Calculated properties

Mg3Pd (P63cm)
functional: r2SCAN meta-GGA
relative increase in electrical resistivity with temperature at 300 K: 0.36 % per K
specific electrical resistance at 77 K: 2.3 μΩ·cm
8 nm wire resistivity at 300 K along the best of three axes: 23 μΩ·cm
current-weighted carrier mean free path ℓ (300 K): 11 nm
τ_Drude (300 K): 13 fs
electronic thermal conductivity LσT at 300 K (Wiedemann–Franz): 55 W/m·K

NiCuSb2 (P-3m1)
functional: r2SCAN meta-GGA
relative increase in electrical resistivity with temperature at 300 K: 0.35 % per K
specific electrical resistance at 77 K: 1.7 μΩ·cm
8 nm wire resistivity at 300 K along the best of three axes: 20 μΩ·cm
current-weighted carrier mean free path ℓ (300 K): 14 nm
τ_Drude (300 K): 14 fs
electronic thermal conductivity LσT at 300 K (Wiedemann–Franz): 80 W/m·K

orthorhombic Hf3C2N (Immm, orthorhombic)
functional: r2SCAN meta-GGA
relative increase in electrical resistivity with temperature at 300 K: 0.48 % per K
specific electrical resistance at 77 K: 1.0 μΩ·cm
8 nm wire resistivity at 300 K along the best of three axes: 19 μΩ·cm
current-weighted carrier mean free path ℓ (300 K): 13 nm
τ_Drude (300 K): 13 fs
electronic thermal conductivity LσT at 300 K (Wiedemann–Franz): 65 W/m·K

VW2Mo (F-43m)
functional: PBEsol + SOC
relative increase in electrical resistivity with temperature at 300 K: 0.39 % per K
specific electrical resistance at 77 K: 0.49 μΩ·cm
8 nm wire resistivity at 300 K along the best of three axes: 16 μΩ·cm
current-weighted carrier mean free path ℓ (300 K): 19 nm
τ_Drude (300 K): 21 fs
electronic thermal conductivity LσT at 300 K (Wiedemann–Franz): 150 W/m·K

SmAuAl (Pnma)
functional: r2SCAN meta-GGA
relative increase in electrical resistivity with temperature at 300 K: 0.35 % per K
specific electrical resistance at 77 K: 11 μΩ·cm
8 nm wire resistivity at 300 K along the best of three axes: 49 μΩ·cm
current-weighted carrier mean free path ℓ (300 K): 3.8 nm
τ_Drude (300 K): 7.5 fs
electronic thermal conductivity LσT at 300 K (Wiedemann–Franz): 13 W/m·K

SrNiSn3 (I4mm)
functional: r2SCAN meta-GGA
relative increase in electrical resistivity with temperature at 300 K: 0.35 % per K
specific electrical resistance at 77 K: 4.1 μΩ·cm
8 nm wire resistivity at 300 K along the best of three axes: 40 μΩ·cm
current-weighted carrier mean free path ℓ (300 K): 10 nm
τ_Drude (300 K): 13 fs
electronic thermal conductivity LσT at 300 K (Wiedemann–Franz): 35 W/m·K

TaRu3 (P-6m2)
functional: r2SCAN meta-GGA
relative increase in electrical resistivity with temperature at 300 K: 0.36 % per K
specific electrical resistance at 77 K: 3.9 μΩ·cm
8 nm wire resistivity at 300 K along the best of three axes: 24 μΩ·cm
current-weighted carrier mean free path ℓ (300 K): 3.9 nm
τ_Drude (300 K): 5.5 fs
electronic thermal conductivity LσT at 300 K (Wiedemann–Franz): 32 W/m·K

hexagonal ZnYGe (P6_3/mmc, hexagonal)
functional: r2SCAN meta-GGA
relative increase in electrical resistivity with temperature at 300 K: 0.36 % per K
specific electrical resistance at 77 K: 5.1 μΩ·cm
8 nm wire resistivity at 300 K along the best of three axes: 55 μΩ·cm
current-weighted carrier mean free path ℓ (300 K): 13 nm
τ_Drude (300 K): 22 fs
electronic thermal conductivity LσT at 300 K (Wiedemann–Franz): 24 W/m·K

tetragonal ZnIrNiTi (I-4m2, tetragonal)
functional: r2SCAN meta-GGA
relative increase in electrical resistivity with temperature at 300 K: 0.37 % per K
specific electrical resistance at 77 K: 1.9 μΩ·cm
8 nm wire resistivity at 300 K along the best of three axes: 6.1 μΩ·cm
current-weighted carrier mean free path ℓ (300 K): 10 nm
τ_Drude (300 K): 19 fs
electronic thermal conductivity LσT at 300 K (Wiedemann–Franz): 60 W/m·K

trigonal V8Nb3Ti (P3m1, trigonal)
functional: r2SCAN meta-GGA
relative increase in electrical resistivity with temperature at 300 K: 0.37 % per K
specific electrical resistance at 77 K: 16 μΩ·cm
8 nm wire resistivity at 300 K along the best of three axes: 120 μΩ·cm
current-weighted carrier mean free path ℓ (300 K): 1.3 nm
τ_Drude (300 K): 6.9 fs
electronic thermal conductivity LσT at 300 K (Wiedemann–Franz): 6.1 W/m·K

A15 SnTa3
functional: PBEsol + SOC
relative increase in electrical resistivity with temperature at 300 K: 0.35 % per K
specific electrical resistance at 77 K: 36 μΩ·cm
8 nm wire resistivity at 300 K along the best of three axes: 180 μΩ·cm
current-weighted carrier mean free path ℓ (300 K): 0.71 nm
τ_Drude (300 K): 2.2 fs
electronic thermal conductivity LσT at 300 K (Wiedemann–Franz): 4.2 W/m·K

hexagonal Pd3Zr3Mg2 (P6_3/mcm, hexagonal)
functional: r2SCAN meta-GGA
relative increase in electrical resistivity with temperature at 300 K: 0.35 % per K
specific electrical resistance at 77 K: 23 μΩ·cm
8 nm wire resistivity at 300 K along the best of three axes: 95 μΩ·cm
current-weighted carrier mean free path ℓ (300 K): 1.6 nm
τ_Drude (300 K): 4.9 fs
electronic thermal conductivity LσT at 300 K (Wiedemann–Franz): 6.0 W/m·K